Simulation summary

- tetragonal TiDySi (No. 129): DFT-r2SCAN energy above the hull (EAH) 0.0 meV atom⁻¹, density of states at the Fermi level 0.41 per eV per atom, Sommerfeld parameter γ from the bare DOS at E<sub>F</sub> 2.88 mJ/(mol K²), ρ 6.43 g/cm3, net magnetisation without the 4f contribution 0.20 μB per formula unit
- hexagonal SnCeNa (No. 194): DFT-r2SCAN energy above the hull (EAH) 0.0 meV atom⁻¹, E<sub>coh</sub> per atom 3.35 eV atom⁻¹, density of states at the Fermi level 0.13 per eV per atom, Sommerfeld parameter γ from the bare DOS at E<sub>F</sub> 0.93 mJ/(mol K²), ρ 5.26 g/cm3, formation enthalpy with spin-orbit coupling -0.583 eV atom⁻¹
- Sc3P2 (Pnma): DFT-r2SCAN energy above the hull (EAH) 19 meV atom⁻¹, E<sub>coh</sub> per atom 5.18 eV atom⁻¹, density of states at the Fermi level 0.70 per eV per atom, Sommerfeld parameter γ from the bare DOS at E<sub>F</sub> 8.30 mJ/(mol K²), ρ 3.44 g/cm3
- TaNi12Sn3 (P4/mmm): DFT-r2SCAN energy above the hull (EAH) 0.0 meV atom⁻¹, E<sub>coh</sub> per atom 4.79 eV atom⁻¹, density of states at the Fermi level 0.22 per eV per atom, Sommerfeld parameter γ from the bare DOS at E<sub>F</sub> 8.3 mJ/(mol K²), ρ 10.39 g/cm3, formation enthalpy with spin-orbit coupling -0.194 eV atom⁻¹
- Nb2AlC (R-3m): PBEsol+DMFT electronic specific-heat coefficient γ 5.496 mJ/(mol K²) [observed: Nb2AlC (MAX phase, P63/mmc): Sommerfeld coefficient 6 mJ/(mol K²) (low-temperature heat capacity)]
- tetragonal Ni<sub>5</sub>Pt<sub>4</sub> (No. 87): PBEsol+DMFT electronic specific-heat coefficient γ 73.539 mJ/(mol K²)
- Ag2Zn3Ga3 (C2/m): DFT-r2SCAN energy above the hull (EAH) 92 meV atom⁻¹, E<sub>coh</sub> per atom 2.27 eV atom⁻¹, density of states at the Fermi level 0.24 per eV per atom, Sommerfeld parameter γ from the bare DOS at E<sub>F</sub> 4.48 mJ/(mol K²), ρ 7.80 g/cm3
- SrMg2Zn4 (I4/mmm): DFT-r2SCAN energy above the hull (EAH) 4 meV atom⁻¹, E<sub>coh</sub> per atom 1.78 eV atom⁻¹, density of states at the Fermi level 0.23 per eV per atom, Sommerfeld parameter γ from the bare DOS at E<sub>F</sub> 3.78 mJ/(mol K²), ρ 4.75 g/cm3
- rhombohedral In<sub>2</sub>Au<sub>2</sub>Pd (No. 166): DFT-r2SCAN energy above the hull (EAH) 91 meV atom⁻¹, E<sub>coh</sub> per atom 3.42 eV atom⁻¹, density of states at the Fermi level 0.26 per eV per atom, Sommerfeld parameter γ from the bare DOS at E<sub>F</sub> 3.05 mJ/(mol K²), ρ 13.18 g/cm3, formation enthalpy with spin-orbit coupling -0.270 eV atom⁻¹
- monoclinic Ga<sub>3</sub>W<sub>2</sub>Sc<sub>4</sub>C<sub>3</sub> (No. 15): DFT-r2SCAN energy above the hull (EAH) 0.0 meV atom⁻¹, E<sub>coh</sub> per atom 5.91 eV atom⁻¹, density of states at the Fermi level 0.36 per eV per atom, Sommerfeld parameter γ from the bare DOS at E<sub>F</sub> 10.2 mJ/(mol K²), ρ 7.23 g/cm3, formation enthalpy with spin-orbit coupling -0.621 eV atom⁻¹
- monoclinic V<sub>2</sub>O<sub>5</sub>H<sub>2</sub> (No. 12): r²SCAN+U+rVV10 vibrational entropy at 50 K 7.2 J/(mol K), vibrational entropy at 100 K 25.2 J/(mol K), vibrational entropy at 200 K 73.8 J/(mol K), vibrational entropy at 298 K 121.5 J/(mol K), vibrational entropy at 600 K 234.9 J/(mol K), vibrational entropy at 1000 K 333.0 J/(mol K)
- 1T-Gd2CCl2 (P-3m1): r²SCAN+rVV10 Cv (T = 50 K) 32.5 J/(mol K), Cv (T = 100 K) 72.5 J/(mol K), Cv (T = 200 K) 103.5 J/(mol K), Cv (T = 298 K) 113.5 J/(mol K), Cv (T = 600 K) 121.5 J/(mol K), Cv (T = 1000 K) 123.5 J/(mol K)
- amorphous Co<sub>76</sub>Cr<sub>12</sub>P<sub>12</sub>: DFT-r2SCAN (remark: a learned potential made the glass) S<sub>vib</sub> at room temperature 3.48 k_B per atom, zero-point vibrational energy (ZPVE) 38.6 meV atom⁻¹
- TaNb2Ge2 (P4/mbm): PBEsol+DMFT electronic specific-heat coefficient γ 7.280 mJ/(mol K²)
- orthorhombic Al<sub>2</sub>Ni (No. 71): PBEsol+DMFT electronic specific-heat coefficient γ 2.373 mJ/(mol K²)
- D019 Cd<sub>3</sub>Mg: DFT-r2SCAN energy above the hull (EAH) 0.0 meV atom⁻¹, E<sub>coh</sub> per atom 1.29 eV atom⁻¹, density of states at the Fermi level 0.28 per eV per atom, Sommerfeld parameter γ from the bare DOS at E<sub>F</sub> 2.60 mJ/(mol K²), ρ 7.14 g/cm3
- GdZnPO (R-3m): DFT-r2SCAN vibrational entropy at 50 K 9.6 J/(mol K), vibrational entropy at 100 K 33.2 J/(mol K), vibrational entropy at 200 K 77.6 J/(mol K), vibrational entropy at 298 K 110.8 J/(mol K), vibrational entropy at 600 K 175.6 J/(mol K), vibrational entropy at 1000 K 225.6 J/(mol K)
- ScTaSi2O8 (I-4m2): DFT-r2SCAN Cv (T = 50 K) 14 J/(mol K), Cv (T = 100 K) 61 J/(mol K), Cv (T = 200 K) 145 J/(mol K), Cv (T = 298 K) 196 J/(mol K), Cv (T = 600 K) 262 J/(mol K), Cv (T = 1000 K) 284 J/(mol K)
- SrPt5As2 (Immm): DFT-r2SCAN energy above the hull (EAH) 118 meV atom⁻¹, E<sub>coh</sub> per atom 5.03 eV atom⁻¹, density of states at the Fermi level 0.67 per eV per atom, Sommerfeld parameter γ from the bare DOS at E<sub>F</sub> 12.64 mJ/(mol K²), ρ 13.9 g/cm3, formation enthalpy with spin-orbit coupling -0.506 eV atom⁻¹
- Ti5Ge4 (P41212): DFT-r2SCAN energy above the hull (EAH) 0.0 meV atom⁻¹, E<sub>coh</sub> per atom 5.06 eV atom⁻¹, density of states at the Fermi level 0.66 per eV per atom, Sommerfeld parameter γ from the bare DOS at E<sub>F</sub> 13.95 mJ/(mol K²), ρ 6.11 g/cm3
- Sc6MnCo5 (Immm): DFT-r2SCAN energy above the hull (EAH) 13 meV atom⁻¹, E<sub>coh</sub> per atom 4.50 eV atom⁻¹, density of states at the Fermi level 0.37 per eV per atom, Sommerfeld parameter γ from the bare DOS at E<sub>F</sub> 10.4 mJ/(mol K²), ρ 5.33 g/cm3
- amorphous Al<sub>2</sub>O<sub>3</sub>-SiO<sub>2</sub>-TiO<sub>2</sub> (33.8 mol% SiO<sub>2</sub> and 12.3 mol% TiO<sub>2</sub>, balance Al<sub>2</sub>O<sub>3</sub>): r²SCAN+rVV10 (remark: a learned potential made the glass) S<sub>vib</sub> at room temperature 1.62 k_B per atom, zero-point vibrational energy (ZPVE) 93.1 meV atom⁻¹
- orthorhombic AlV<sub>3</sub>N (No. 63): PBEsol+DMFT electronic specific-heat coefficient γ 13.600 mJ/(mol K²)
- orthorhombic Ti<sub>3</sub>B<sub>2</sub>O (No. 71): PBEsol+DMFT electronic specific-heat coefficient γ 3.666 mJ/(mol K²)
- amorphous Ni55Mo45: DFT-r2SCAN (remark: a learned potential made the glass) S<sub>vib</sub> at room temperature 3.81 k_B per atom, zero-point vibrational energy (ZPVE) 33.9 meV atom⁻¹
- tetragonal Sn<sub>2</sub>Rh<sub>2</sub>Sr (No. 139), (100) facet, 4.4 Å film: PBEsol+DMFT electronic specific-heat coefficient γ 10.820 mJ/(mol K²)
- monoclinic Sc<sub>6</sub>Sb<sub>5</sub>Te (No. 12): r²SCAN+rVV10 energy above the hull (EAH) 0.0 meV atom⁻¹, E<sub>coh</sub> per atom 4.67 eV atom⁻¹, density of states at the Fermi level 0.23 per eV per atom, Sommerfeld parameter γ from the bare DOS at E<sub>F</sub> 6.5 mJ/(mol K²), ρ 5.54 g/cm3, formation enthalpy with spin-orbit coupling -1.189 eV atom⁻¹
- tetragonal SnRhSr (No. 129), (100) facet, 6.7 Å film: PBEsol+DMFT electronic specific-heat coefficient γ 3.354 mJ/(mol K²)
- ZrCuGeAs (P4/nmm): DFT-r2SCAN energy above the hull (EAH) 76 meV atom⁻¹, E<sub>coh</sub> per atom 4.67 eV atom⁻¹, density of states at the Fermi level 0.25 per eV per atom, Sommerfeld parameter γ from the bare DOS at E<sub>F</sub> 2.32 mJ/(mol K²), ρ 7.53 g/cm3
- tetragonal HgCdSe<sub>2</sub> (No. 122): DFT-r2SCAN lowest q = 0 optical phonon frequency ν<sub>opt</sub> (minus sign if imaginary) 22.00 cm-1, heat-capacity-weighted average of the mode Grüneisen parameters at room temperature 0.301, Cp (300 K) 96.84 J/(mol K), S(298.15 K) 188.92 J/(mol K)
- rhombohedral NiLiTe<sub>2</sub> (No. 166): PBEsol+DMFT electronic specific-heat coefficient γ 8.948 mJ/(mol K²)
- MnFe5Al6 (Cmmm): DFT-r2SCAN energy above the hull (EAH) 0.0 meV atom⁻¹, E<sub>coh</sub> per atom 4.28 eV atom⁻¹, density of states at the Fermi level 0.35 per eV per atom, Sommerfeld parameter γ from the bare DOS at E<sub>F</sub> 9.8 mJ/(mol K²), ρ 5.30 g/cm3